Simulation summary

When CsKTlGaPb2 (Pmm2) (1 + 1 superlattice) is calculated with r²SCAN+D3(BJ), the density of states within about 0.4 eV of the Fermi energy is 0.317 states/eV per atom.
We ran HSE06 hybrid DFT on Mo₃SnS₂Te₆ (P3m1) and found that its density of states within about 0.4 eV of the Fermi energy is 0.182 states/eV per atom.
When a sheet of MoVS4 is calculated with WC, the density of states within about 0.4 eV of the Fermi energy is 0.544 states/eV per atom.
We ran HSE06 hybrid DFT on RuIr6Ga (P4/mmm) and found that its density of states within about 0.4 eV of the Fermi energy is 0.438 states/eV per atom.
When Ni₃Ti₂ (C2/m) is calculated with DFT (PBEsol), the density of states within about 0.4 eV of the Fermi energy is 0.885 states/eV per atom.
When a Ni-on-Co substitution (Ni_Co) in Co₃V (Pm-3m) (1 in 24) is calculated with r2SCAN meta-GGA, the density of states within about 0.4 eV of the Fermi energy is 0.795 states/eV per atom.
When NiCoRu₆Mo₄ (Cm) (-1.5% uniaxial strain along [001]) is calculated with HISS, the density of states within about 0.4 eV of the Fermi energy is 0.676 states/eV per atom.
When a neutral N vacancy (VN) (next to 6 Hf) in Ti₂Hf₃C₂N₃ (R-3m) (40-atom cell) is calculated with DFT (PBEsol), the density of states within about 0.4 eV of the Fermi energy is 0.299 states/eV per atom.